Zr2SnS6 [No. 164] (-3.6% biaxial strain parallel to (0001)) was studied in rev-vdW-DF2, where its orientationally averaged effective hole mass (harmonic average) equals 0.362 mₑ, its strain-induced change in total energy equals 31.25 meV atom⁻¹ and its mean in-plane stress (negative in compression) equals -6.429 GPa.
In3GaV4O16 [C2] was studied in SCAN+rVV10, where its orientationally averaged effective hole mass (harmonic average) equals 1.342 mₑ.